DFT results

Task: estimate the LDA result for TlGaS2 in P-6m2.
Answer: volume of the conventional unit cell 186.6 Å³ and number of formula units Z 2

Q: What does optB88-vdW give for AlB2-type NbB2?
A: The cell volume is 28.02 Å³ and the number of formula units Z is 1.

Task: estimate the GGA-PBE result for RbKH2 in P4/mmm.
Answer: volume of the conventional unit cell 102.0 Å³, number of formula units Z 1 and volume per atom 25.49 Å³

Q: What does r²SCAN give for ordered Al0.75In0.25P in Cm?
A: The cell volume is 347.0 Å³ and the number of atoms in the cell is 16.